Calculated properties

PET-OMat-S (machine-learned potential) run on CoAgAl2 in P4/mmm finished: unit cell volume (Z = 1) = 56.28 Å³, volume per atom = 14.07 Å³
GFN1-xTB (tight binding) run on ordered GaP0.8Sb0.2 in R3m finished: unit cell volume (hexagonal axes, 30 atoms) = 710.9 Å³
HSEsol run on CaIrO3 in Cmcm finished: unit cell volume = 219.2 Å³, number of formula units Z = 4
PET-MAD-S 1.6 (machine-learned potential) run on Pb3Si3Ge2 in Pmm2 finished: unit cell volume (8 atoms) = 224.1 Å³, volume per atom = 28.01 Å³